DFT results

wurtzite-derived Mg₂N₃P / rev-vdW-DF2 / unit-cell volume (24 atoms): 261.3 Å³
wurtzite MgTe (P63mc) / HSE06 / unit cell volume (Z = 2): 134.8 Å³ / volume per atom: 33.71 Å³
Al₂Ir₂MnRhZr₂ (P4̄m2, #115) / r2SCAN / volume of the conventional unit cell: 122.2 Å³ / number of formula units Z: 1
Si-II / MACE-MPA-0 (machine-learned potential) / unit cell volume (4 atoms): 60.71 Å³ / volume per atom: 15.18 Å³
AsBrV (Cmmm, #65) / PBEsol / cell volume (12 atoms): 248.6 Å³ / volume per atom: 20.72 Å³
BiGa₂Sr (P4/mmm, #123) / vdW-DF3-opt1 / volume of the unit cell (4 atoms): 102.6 Å³
B₆Sr (Pm3̄m, #221) / HSE06 / conventional cell volume: 73.22 Å³ / number of formula units Z: 1
BiCsGaH (P3m1, #156) / MACE-MPA-0 (machine-learned potential) / cell volume V (4 atoms): 120.2 Å³